DFT results

* K2PdP2 (Cmcm): r2SCAN+rVV10 d_NN(P–P) 2.17 Å, minimum Pd–P interatomic distance 2.41 Å, minimum K–P interatomic distance 3.23 Å
* K2Zn(H2P2O7)2·2H2O (P-1): r²SCAN minimum H–O interatomic distance 0.98 Å, minimum P–O interatomic distance 1.50 Å, minimum Zn–O interatomic distance 2.08 Å, minimum K–O interatomic distance 2.77 Å
* Ti2V4Al3 (C2/m): r²SCAN d_NN(Al–Al) 2.58 Å, d_NN(V–V) 2.62 Å, minimum Ti–V interatomic distance 2.64 Å, minimum V–Al interatomic distance 2.66 Å
* RbLi6NpO6 (R-3m): r2SCAN+U minimum Li–O interatomic distance 1.97 Å, minimum Np–O interatomic distance 2.17 Å, minimum Rb–Li interatomic distance 3.04 Å
* Ba3Ru2O7 (I4/mmm): r²SCAN minimum Ru–O interatomic distance 1.99 Å, minimum Ba–O interatomic distance 2.72 Å
* Y2ScPtGa3Ge2 (Amm2): r²SCAN minimum Pt–Ga interatomic distance 2.61 Å, minimum Ga–Ge interatomic distance 2.69 Å, minimum Sc–Pt interatomic distance 2.73 Å, minimum Y–Pt interatomic distance 2.93 Å
* LaTi4Se8 (R-3m): r²SCAN minimum Ti–Se interatomic distance 2.56 Å, minimum La–Se interatomic distance 2.95 Å
* YNi2Zn2 (I4/mmm): r²SCAN minimum Ni–Zn interatomic distance 2.37 Å, minimum Y–Zn interatomic distance 3.01 Å
* Mg5Ag5Ga2 (C2/m): r²SCAN d_NN(Ga–Ga) 2.76 Å, minimum Mg–Ag interatomic distance 2.81 Å
* MgHfNi2 (P4/mmm): r²SCAN minimum Hf–Ni interatomic distance 2.65 Å, minimum Mg–Ni interatomic distance 2.76 Å
* Pd3AgAu12 (P4/mmm): r²SCAN d_NN(Au–Au) 2.87 Å, minimum Pd–Au interatomic distance 2.87 Å, minimum Ag–Au interatomic distance 2.89 Å
* SrRh4Sn6 (I-42m): r²SCAN minimum Rh–Sn interatomic distance 2.59 Å, minimum Sr–Rh interatomic distance 3.30 Å